Simulation summary

At the r2SCAN+rVV10 level, the potassium iodide KI₄ (#1) shows a perceptual lightness L* of 60, a redness (a*) of 1, a CIELAB b* of 7 and a CIELAB chroma of 7. At the r2SCAN+SOC level, C₁₃H₁₀Cl₂N₂O (#15) shows a spin-orbit-induced spin splitting in the valence band of 0.00 meV, a spin-splitting parameter α of the valence band of 0.00 eV Å, a spin-orbit-induced spin splitting in the conduction band of 0.00 meV and a conduction-band spin-splitting constant α of 0.00 eV Å. Experimentally, LaC2 (I4/mmm) has a formation enthalpy of -17 kcal/mol (298 K). According to LAK, tetragonal LaC₂ (#139) has a formation enthalpy of -0.25 eV atom⁻¹. According to r2SCAN, Ce₂GdRu₂ intermetallic (#15) has a plasma frequency of 1.51 eV, an rms Fermi velocity ⟨v_F²⟩^(1/2) of 1.70 ×10⁵ m/s, a figure of merit ρ_0λ of 40.4 ×10⁻¹⁶ Ω m², a smallest principal plasma frequency of 1.29 eV, a Drude plasma energy (maximum over directions) of 1.84 eV and a ρ_0λ along the best axis of 29.4 ×10⁻¹⁶ Ω m². According to r2SCAN, GaCr4S8 (F-43m) has a plasma frequency of 0.77 eV, an rms Fermi velocity ⟨v_F²⟩^(1/2) of 0.70 ×10⁵ m/s, a figure of merit ρ_0λ of 60.7 ×10⁻¹⁶ Ω m² and a current spin polarization of 100 %. According to HSE06, the Fe_{Ga} defect in Ga1 P1 S3 Se1 (#1) has a (-1/0) CTL above the VBM of 1.18 eV and a (-1/0) CTL below the CBM of 1.96 eV. At the r2SCAN+rVV10 level, amorphous Ta71Zr29 oxide (remark: a learned potential made the glass; this method failed its lab check; its conductivities tend to be low) shows an Allen–Feldman thermal conductivity κ_AF at 300 K of 0.746 W m⁻¹ K⁻¹ and a thermal diffusivity α at 300 K of 0.327 mm²/s. According to r2SCAN+U, the chromium titanium oxide CrTiO₄ (#109) has a magnetic moment of 0.33 Bohr magnetons per atom. According to r2SCAN, B1 Sb2 Zr6 (#189) has a small-sphere absorption in water over the 400–700 nm range of 14 μm²/μm³ and a small-sphere absorption in water over the 700–1350 nm range of 4.0 μm²/μm³. At the r2SCAN level, K2 O2 S1 Ti1 (#15) shows a principal component of the electric field gradient at the potassium site of -1.07 ×10²¹ V/m², an EFG asymmetry parameter η at the K site of 0.93, a K quadrupolar coupling constant C_Q (absolute value) of 1.56 MHz, a highest nuclear quadrupole resonance frequency of potassium of 0.883 MHz, a principal component of the electric field gradient at the titanium site of 6.40 ×10²¹ V/m² and an EFG asymmetry parameter η at the Ti site of 0.43. At the MACE-MPA-0 (machine-learned potential) level, Ta₄Re intermetallic (#166) (remark: without LO-TO splitting) shows an ω_max(Γ) of 174 cm-1. According to r2SCAN, Ba₃PdZn₃ intermetallic (#12) has a formation enthalpy of -0.32 eV atom⁻¹.